r2SCAN+rVV10 gives ML SnSe2/Bi(0001) a unrelaxed work of separation of 0.353 J/m², a spacing of 3.11 Å, a work function of the contact of 4.05 eV and a change of vacuum level on adding the sheet of 1.10 eV.
DFT-HSE06 gives Si_P in KSi2P3 in C2/c, no. 15 (8f (0.13, 0.19, 0.32)) a transition level above valence band (+1/0) of 0.29 eV, a transition level below conduction band (+1/0) of 1.39 eV, a transition level above valence band (0/-1) of 0.99 eV and a transition level below conduction band (0/-1) of 0.69 eV.